Compound	Space group	Functional	Result
Ba2MgFeO6	Fm-3m, No. 225	r2SCAN+U	mean net atomic charge of Ba from Bader analysis 1.58 e; mean net atomic charge of Mg from Bader analysis 1.77 e; mean net atomic charge of Fe from Bader analysis 1.99 e; mean net atomic charge of O from Bader analysis -1.15 e
Y2Ni4IrGa3	P-4m2, No. 115	r2SCAN meta-GGA	mean net atomic charge of Y from Bader analysis 1.76 e; mean net atomic charge of Ni from Bader analysis -0.55 e; mean net atomic charge of Ir from Bader analysis -1.07 e; mean net atomic charge of Ga from Bader analysis -0.08 e